GaIn₂Te₄ (I4̄2m) was studied in r2SCAN+rVV10, where its Fermi-level density of states equals 0.34 per eV per atom. Within DFT (r2SCAN), a neutral In vacancy in Zr2Cu2In (P42/mnm) (In-rich) (remark: ends as Cu on In's site beside a vacancy of Cu) is found to have a formation energy of 2.66 eV. Sc2S2ICl (Pmm2) was studied in r2SCAN+rVV10, where its hole effective mass along the a axis equals 0.22 m₀, its hole effective mass along [010] equals 1.4 m₀ and its hole mass parallel to the c-axis equals 11 m₀. Ti on the Sn site (TiSn) in ZnSnO₃ glass was studied in hybrid DFT (HSE06) (remark: this method missed its lab check; a learned potential made the glass), where its σ of the vertical level E − EV over sites, q = +1 → 0 equals 0.16 eV. Within GW (G0W0 from r2SCAN), Zn on the Li site (ZnLi) in LiMnO₂ (Fddd) (1 in 8) is found to have a calculated largest gap near EF of 2.015 eV and a calculated energy gap between occupied and unoccupied states of 2.015 eV. Pd13Al5 (C2/m) was studied in DFT (r2SCAN), where its minimum Pd–Al interatomic distance equals 2.50 Å. Within DFT (PBEsol), Cs2Ni2CoS4 (Fmmm) is found to have a magnetization M of 0.11 Bohr magnetons per atom. Within r2SCAN+U, O₈TiV₃ (Cc) is found to have an electron effective mass m* of 3.80 m₀. Within r2SCAN+rVV10, CrS₂ (R3m) (at 600 K) is found to have a κ_lat (a axis) of 33 W/mK, a lattice thermal conductivity along the b axis of 33 W/mK and a κL along c of 1.6 W/mK. CoHf₂Te₂ (C2/m) was studied in r2SCAN+rVV10, where its mean atomic volume equals 24.6 Å^3/atom. Within r2SCAN+rVV10 shifted to the HSE06 gap, PuS₄Sr₂ (Pbam) is found to have a long-wavelength index of refraction of 2.41, a high-frequency dielectric constant ε∞ of 5.80, a n at 589 nm of 2.66, an optical birefringence (λ → ∞) of 0.159, a double refraction for 589 nm light of 0.233 and an optical absorption edge at 1 μm⁻¹ (direct transitions only) of 1.80 eV. Within DFT (r2SCAN), Zr6InGa (Pm-3) is found to have a reflectivity (450 nm) of 61 %, a reflectivity (550 nm) of 59 %, a reflectivity (633 nm) of 62 % and a reflectivity (650 nm) of 62 %. Si₁₉.₅Al₈.₃La₆.₅B₁.₈O₆₃.₉ glass was studied in r2SCAN+rVV10 (remark: a learned potential made the glass), where its harmonic specific heat at 500 K equals 0.746 J/g·K and its harmonic specific heat at 600 K equals 0.789 J/g·K. Within DFT (r2SCAN), LaRuSbO (P4/nmm) is found to have an interband part of Im ε(ω) at a photon energy of 3 eV of 6.2 and an interband part of Im ε(ω) at a photon energy of 5 eV of 6.9. AlRhY₄ (F4̄3m) was studied in DFT (r2SCAN), where its mean onsite force constant of the yttrium atoms equals 86 N/m, its mean onsite force constant of the rhodium atoms equals 79 N/m and its mean onsite force constant of the aluminum atoms equals 60 N/m. Within r2SCAN with HSE06 band edges, Au vacancy in NaAu(IO3)4 (P1) (remark: further charges may be stable) is found to have a no-phonon line energy for hole trapping by the defect in charge state -1 of 1.95 eV, a relaxation energy E_rel (hole capture, initial charge -1) of 1.16 eV, a vertical emission energy for radiative hole capture by the -1 state of 0.79 eV and a PL band width W(300 K) for hole capture by the -1 state of 0.59 eV. BaMgO₈S₂ (R3̄) (+1.2% biaxial strain in the (10-10) plane) was studied in r2SCAN+D3(BJ)-ATM, where its calculated smallest valence-to-conduction band gap at the same k-point equals 6.961 eV. Cs₂Ni₂PaS₄ (C2/m) was studied in r2SCAN shifted to the HSE06 gap, where its calculated absorption threshold measured from the band-gap energy equals 0.01 eV, its optical absorption edge at 10 μm⁻¹ (direct transitions only) equals 0.92 eV, its direct absorption coefficient at 589 nm equals 22 per μm and its theoretical maximum power conversion efficiency of a 0.5 μm thick solar cell from direct absorption equals 28.6 %. Within r2SCAN+rVV10, BaBi₂In (C2/c) is found to have a Fermi-level density of states of 0.35 per eV per atom. The (010) surface of Sr3CaSn4O12 (Pm) (ending in 2 O over 2 Sn, from the bulk band edges) was studied in hybrid DFT (HSE06), where its E_vac − E_VBM equals 7.02 eV. The (001) surface of CoF₆Sr₂ (P2₁/c) (top layer F, then Sr₂F₂, from the bulk band edges) was studied in hybrid DFT (HSE06), where its E_vac − E_VBM equals 7.20 eV. Within r2SCAN+rVV10, NH4Sn(SO4)F (P21/c) is found to have a pressure derivative of the band gap of -71.5 meV/GPa, a calculated bandgap volume deformation potential αV of 1.71 eV, a calculated dE_g^dir/d ln V of 1.36 eV and a B of 24.0 GPa. Within DFT (r2SCAN), Nb₂O₃V (P4mm) is found to have a bulk elastic modulus of 229 GPa. Within hybrid DFT (HSE06), Be on Ga's site next to a vacancy of Sb in zinc-blende GaSb (F-43m) is found to have a (+2/0) transition level above the valence band of 0.11 eV and a (+2/0) transition level below the conduction band of 0.65 eV. CsRb2MgCl5 (Immm) was studied in r2SCAN+rVV10, where its calculated E_gap equals 5.28 eV. Within r2SCAN shifted to the HSE06 gap, CdCuF₅ (P1̄) is found to have a real part of the refractive index at 589 nm with the electric field 50° off the b axis of 1.76, a refractive index at 589 nm for light polarized at 41° to a of 1.85 and a n (λ = 589 nm, E at 4° to c) of 1.90. Within r2SCAN+rVV10, the Mössbauer signal from 189Os nuclei in I₁₀OsTb₆ (P1̄) is found to have an Os Mössbauer isomer shift with respect to the ¹⁸⁹Ir source of -2.91 mm/s. Ga₄S₇Sr (Pmn2₁) (at 300 K) was studied in DFT (r2SCAN), where its wavenumber below which vibrational modes carry 50% of the heat current equals 30 cm^-1 and its wavenumber below which vibrational modes carry 90% of the heat current equals 122 cm^-1. As₃O₉Ru (P1̄) was studied in DFT (r2SCAN), where its 300 K effective density of valence-band states NV equals 4.5e+20 per cm³, its ΔE to next VB (same spin) equals 0.26 eV and its energy spacing ΔE between the α- and β-spin valence-band tops equals 0.04 eV. Within DFT (r2SCAN), Ga₄SrY (I4̄m2) is found to have a lightness (L*) of 71, a redness (a*) of 2, a b* of 0.00 and a chroma in the CIE L*a*b* colour space of 2. Within r2SCAN+rVV10, LiTlSn2Br6 (R3) is found to have a ΔE_hull of 72 meV/atom, a cohesive energy (E_coh) of 2.96 eV per atom, a ρ of 4.72 g/cm3 and a ΔEf with SOC of -0.958 eV per atom. hexagonal AuSn(0001) grown on tetragonal CuAlS₂(110) was studied in r2SCAN+rVV10 (remark: this method failed a lab check: work of separation), where its work per unit area to separate the interface into two free surfaces equals 0.534 J/m^2.